DFT results

Dy2Co5B4 (Fmmm) by r2SCAN => modulus of rigidity (G) 108 GPa, Young modulus 274 GPa
Ti2MnFe3 (P63/mmc) by r2SCAN => modulus of rigidity (G) 84 GPa, Young modulus 205 GPa
RbAu4Sb12 (Im-3) by r2SCAN+rVV10 => modulus of rigidity (G) 22 GPa, Young modulus 59 GPa
EuRu2Si2 (I4/mmm) by r2SCAN => modulus of rigidity (G) 76.0 GPa, Young modulus 186 GPa, Poisson's ratio (μ) 0.22, theoretical density 7.84 g/cm3, bulk modulus under hydrostatic loading 107 GPa, universal anisotropy index A^U 0.45
Ti5ZnGa3 (P63/mcm) by r2SCAN => modulus of rigidity (G) 79 GPa, Young modulus 195 GPa
Hg3BeTe4 (P-43m) by r2SCAN+rVV10 => modulus of rigidity (G) 17.2 GPa, Young modulus 46.1 GPa, Poisson's ratio (μ) 0.34, theoretical density 7.46 g/cm3, bulk modulus under hydrostatic loading 47.1 GPa, universal anisotropy index A^U 0.84
HfNbO4 (I41md) by PBEsol => modulus of rigidity (G) 87 GPa, Young modulus 232 GPa
CaHAsO4·2H2O (Cc) by r2SCAN+rVV10 => modulus of rigidity (G) 19.4 GPa, Young modulus 51.6 GPa, Poisson's ratio (μ) 0.33, theoretical density 2.84 g/cm3, bulk modulus under hydrostatic loading 50.1 GPa, universal anisotropy index A^U 1.4 [expt.: density = 2.73 g/cm³ (pharmacolite, single crystal, 288 K, natural crystals)]
Nb6GaSb (Pm-3) by r2SCAN => modulus of rigidity (G) 60.8 GPa, Young modulus 163 GPa, Poisson's ratio (μ) 0.34, theoretical density 8.70 g/cm3, bulk modulus under hydrostatic loading 175 GPa, universal anisotropy index A^U 0.68
InAl2N3 (Cmc2_1) by r2SCAN => modulus of rigidity (G) 104 GPa, Young modulus 262 GPa, Poisson's ratio (μ) 0.27, theoretical density 4.92 g/cm3, bulk modulus under hydrostatic loading 186 GPa, universal anisotropy index A^U 0.04
Y3Ir2Ge3 (Cmcm) by r2SCAN => modulus of rigidity (G) 56.6 GPa, Young modulus 146 GPa, Poisson's ratio (μ) 0.29, theoretical density 8.96 g/cm3, bulk modulus under hydrostatic loading 115 GPa, universal anisotropy index A^U 0.06
perovskite TmVO3 by r2SCAN => modulus of rigidity (G) 96 GPa, Young modulus 249 GPa
Sr3Ge2N2 (P21/m) by r2SCAN => modulus of rigidity (G) 33.1 GPa, Young modulus 82.7 GPa, Poisson's ratio (μ) 0.25, theoretical density 4.63 g/cm3, bulk modulus under hydrostatic loading 54.8 GPa, universal anisotropy index A^U 0.31
triplatinum tetroxide (Pm-3n) by r2SCAN => modulus of rigidity (G) 62 GPa, Young modulus 172 GPa
Cu2ZnIn2S5 (Cm) by r2SCAN+rVV10 => modulus of rigidity (G) 28 GPa, Young modulus 74 GPa
In3W5O15 (P4/mbm) by r2SCAN => modulus of rigidity (G) 107 GPa, Young modulus 274 GPa